Computed values

According to DFT-PBEsol, Pd4PtNiMg6 (space group #139) has a cell volume of 364.3 Å³ and a number of formula units Z of 2. At the r²SCAN+D3(BJ)-ATM level, ReMoS3Te (space group #31) shows a cell volume of 235.6 Å³ and a number of atoms in the cell of 12. According to DFT-PBE, B20 ruthenium monosilicide has a cell volume (Z = 4) of 106.8 Å³. According to DFT-PBE, GaAlIn2S6 (space group #146) has a cell volume (hexagonal axes, 30 atoms) of 610.5 Å³ and a volume per atom of 20.35 Å³. At the EAM (force field) level, CuPt5 (space group #123) shows a cell volume of 85.89 Å³ and a number of atoms in the cell of 6. According to DFT-r2SCAN, Cd2EuP2 (space group #164) has a cell volume (5 atoms) of 115.8 Å³ and a volume per atom of 23.15 Å³. According to DFT-r2SCAN, Ru2ThP2 (space group #154) has a cell volume (Z = 3) of 267.3 Å³. At the MACE-MPA-0 (machine-learned potential) level, Hf2AlKO6 (space group #123) shows a cell volume (10 atoms) of 137.9 Å³ and a volume per atom of 13.79 Å³. According to DFT-PBEsol, V3CrP4 (space group #6) has a cell volume of 101.0 Å³ and a number of atoms in the cell of 8. At the DFT-PBEsol level, KScO2 (space group R-3m) shows a cell volume (hexagonal axes, 12 atoms) of 162.0 Å³ and a volume per atom of 13.50 Å³. At the DFT-r2SCAN level, Ni5Hf2P3 (space group #36) shows a cell volume (Z = 4) of 506.8 Å³. According to DFT-PBEsol, SnHfO4 (space group #141) has a cell volume of 310.3 Å³ and a number of formula units Z of 4.